First-principles data

Q: What does r²SCAN give for Al$_8$Cu$_4$Tm [#139]?
A: The plasma frequency is 4.49 eV, the root-mean-square Fermi velocity is 6.78 ×10⁵ m/s, the ρλ is 17.3 ×10⁻¹⁶ Ω m², the minimum plasma frequency is 4.44 eV, the maximum plasma frequency is 4.59 eV and the ρλ along the most favorable axis is 16.3 ×10⁻¹⁶ Ω m².

Task: estimate the r²SCAN result for YPt2Ga3 [C2/m].
Answer: plasma frequency 3.64 eV, root-mean-square Fermi velocity 4.66 ×10⁵ m/s, ρλ 19.6 ×10⁻¹⁶ Ω m², minimum plasma frequency 2.36 eV, maximum plasma frequency 5.15 eV and ρλ along the most favorable axis 10.6 ×10⁻¹⁶ Ω m²

Task: estimate the r2SCAN+rVV10 result for AsPTe$_2$Y$_4$ [#10].
Answer: plasma frequency 3.82 eV, root-mean-square Fermi velocity 6.17 ×10⁵ m/s, ρλ 21.7 ×10⁻¹⁶ Ω m², minimum plasma frequency 2.79 eV, maximum plasma frequency 4.25 eV and ρλ along the most favorable axis 17.6 ×10⁻¹⁶ Ω m²

Task: estimate the r²SCAN result for Ge$_2$Nb$_3$Ti$_3$ [#155].
Answer: plasma frequency 3.37 eV, root-mean-square Fermi velocity 2.48 ×10⁵ m/s, ρλ 11.6 ×10⁻¹⁶ Ω m², minimum plasma frequency 3.35 eV, maximum plasma frequency 3.43 eV and ρλ along the most favorable axis 11.1 ×10⁻¹⁶ Ω m²

Q: What does r2SCAN+rVV10 give for Sr2Ag4GeSb3 [P-4m2]?
A: The plasma frequency is 2.79 eV, the root-mean-square Fermi velocity is 5.60 ×10⁵ m/s, the ρλ is 37.1 ×10⁻¹⁶ Ω m², the minimum plasma frequency is 1.74 eV, the maximum plasma frequency is 3.19 eV and the ρλ along the most favorable axis is 29.0 ×10⁻¹⁶ Ω m².

Q: What does r²SCAN give for AuCuMgPd [#47]?
A: The plasma frequency is 5.71 eV, the root-mean-square Fermi velocity is 9.84 ×10⁵ m/s, the ρλ is 15.8 ×10⁻¹⁶ Ω m², the minimum plasma frequency is 4.70 eV, the maximum plasma frequency is 6.24 eV and the ρλ along the most favorable axis is 13.3 ×10⁻¹⁶ Ω m².

Task: estimate the r²SCAN result for Sr2Ir5Ge4 [Fmmm].
Answer: plasma frequency 4.01 eV, root-mean-square Fermi velocity 5.65 ×10⁵ m/s, ρλ 19.7 ×10⁻¹⁶ Ω m², minimum plasma frequency 1.80 eV, maximum plasma frequency 6.12 eV and ρλ along the most favorable axis 9.67 ×10⁻¹⁶ Ω m²

Q: What does r²SCAN give for Al$_2$PdPt$_2$ [#127]?
A: The plasma frequency is 5.05 eV, the root-mean-square Fermi velocity is 6.71 ×10⁵ m/s, the ρλ is 13.9 ×10⁻¹⁶ Ω m², the minimum plasma frequency is 4.50 eV, the maximum plasma frequency is 6.01 eV and the ρλ along the most favorable axis is 9.54 ×10⁻¹⁶ Ω m².

Q: What does r2SCAN+rVV10 give for AsCl$_{12}$Rb$_4$Rh [#123]?
A: The plasma frequency is 0.79 eV, the root-mean-square Fermi velocity is 1.54 ×10⁵ m/s, the ρλ is 123 ×10⁻¹⁶ Ω m², the minimum plasma frequency is 0.44 eV, the maximum plasma frequency is 0.92 eV and the ρλ along the most favorable axis is 91.0 ×10⁻¹⁶ Ω m².

Task: estimate the r²SCAN result for In$_9$Mg$_3$Sr [#12].
Answer: plasma frequency 5.83 eV, root-mean-square Fermi velocity 9.14 ×10⁵ m/s, ρλ 14.0 ×10⁻¹⁶ Ω m², minimum plasma frequency 5.51 eV, maximum plasma frequency 6.27 eV and ρλ along the most favorable axis 12.5 ×10⁻¹⁶ Ω m²

Q: What does r2SCAN+rVV10 give for AgBi [P21/m]?
A: The plasma frequency is 7.26 eV, the root-mean-square Fermi velocity is 10.5 ×10⁵ m/s, the ρλ is 10.1 ×10⁻¹⁶ Ω m², the minimum plasma frequency is 7.01 eV, the maximum plasma frequency is 7.56 eV and the ρλ along the most favorable axis is 9.56 ×10⁻¹⁶ Ω m².

Task: estimate the r²SCAN result for AlSc$_2$Zn$_2$ [#127].
Answer: plasma frequency 4.11 eV, root-mean-square Fermi velocity 4.33 ×10⁵ m/s, ρλ 13.1 ×10⁻¹⁶ Ω m², minimum plasma frequency 3.55 eV, maximum plasma frequency 5.05 eV and ρλ along the most favorable axis 8.31 ×10⁻¹⁶ Ω m²

Task: estimate the r²SCAN result for NbPd$_5$Zn [#123].
Answer: plasma frequency 3.80 eV, root-mean-square Fermi velocity 6.79 ×10⁵ m/s, ρλ 24.1 ×10⁻¹⁶ Ω m², minimum plasma frequency 2.89 eV, maximum plasma frequency 4.18 eV and ρλ along the most favorable axis 20.1 ×10⁻¹⁶ Ω m²

Q: What does r²SCAN give for CaLa$_3$Sn$_{12}$ [#123]?
A: The plasma frequency is 5.99 eV, the root-mean-square Fermi velocity is 8.28 ×10⁵ m/s, the ρλ is 12.5 ×10⁻¹⁶ Ω m², the minimum plasma frequency is 5.90 eV, the maximum plasma frequency is 6.15 eV and the ρλ along the most favorable axis is 12.0 ×10⁻¹⁶ Ω m².

Q: What does r²SCAN give for AlEu$_3$S$_7$V [#173]?
A: The plasma frequency is 0.44 eV, the root-mean-square Fermi velocity is 0.38 ×10⁵ m/s, the ρλ is 111 ×10⁻¹⁶ Ω m², the minimum plasma frequency is 0.40 eV, the maximum plasma frequency is 0.52 eV and the ρλ along the most favorable axis is 87.7 ×10⁻¹⁶ Ω m².

Task: estimate the r2SCAN+rVV10 result for Hg3Ga4I4 [C2/m].
Answer: plasma frequency 0.37 eV, root-mean-square Fermi velocity 2.58 ×10⁵ m/s, ρλ 994 ×10⁻¹⁶ Ω m², minimum plasma frequency 0.27 eV, maximum plasma frequency 0.50 eV and ρλ along the most favorable axis 598 ×10⁻¹⁶ Ω m²